| Compound | Symmetry | Theory | Mean separation ⟨d⟩ between hafnium and its 4 closest neighbors [angstrom] | Mean separation ⟨d⟩ between indium and its 4 closest neighbors [angstrom] |
|---|---|---|---|---|
| HfIn5Pt4 | C2/m | DFT (PBEsol) | 2.743 | 2.795 |